Simulation summary

TaZn2 (space group P63/mmc) by DFT (r2SCAN) => unit cell volume (Z = 4) 174.6 Å³
Al₂Ti₅N₃ (aluminum titanium nitride) (space group R3̄m, #166) by DFT (r2SCAN) => cell volume (hexagonal axes, Z = 3) 370.2 Å³
La-Fe-Al compound LaFe₄Al₈ (space group I4/mmm, #139) by DFT (r2SCAN) => unit cell volume (26 atoms) 397.3 Å³
La4Zn2Ga (space group R-3m) by DFT (r2SCAN) => conventional cell volume (hexagonal axes, Z = 3) 607.5 Å³
Ta-Nb-Ni-Al compound TaNb₂Ni₂Al₇ (space group Cm, #8) by DFT (r2SCAN) => volume of the unit cell (24 atoms) 359.7 Å³, volume per atom 14.99 Å³
La-Y-Cu compound La₄YCu (space group Cmcm, #63) by DFT (r2SCAN) => unit cell volume (Z = 4) 786.2 Å³
K₂TaF₈ (potassium tantalum fluoride) (space group P1̄, #2) by DFT (r2SCAN) => cell volume V (11 atoms) 210.3 Å³
Ge₃Mg₂O₈ (space group C2/m, #12) by DFT (r2SCAN) => unit cell volume (26 atoms) 268.8 Å³, volume per atom 10.34 Å³